Q: What does r²SCAN give for ordered Cd0.75Zn0.25S0.5Te0.5 (space group Pmm2, #25)?
A: The volume of the conventional unit cell (8 atoms) is 227.1 Å³.